Simulation summary

With WC, we obtain for cubic Cd3PbTe4 (#215) a unit cell volume of 295.0 Å³ and a number of atoms in the cell of 8.

With MACE-MPA-0 (machine-learned potential), we obtain for tetragonal FeIrSi2 (#123) (remark: doubtful: it relaxed to a cell whose proportions differ from the given one's by over 8%) a unit cell volume (Z = 1) of 47.97 Å³.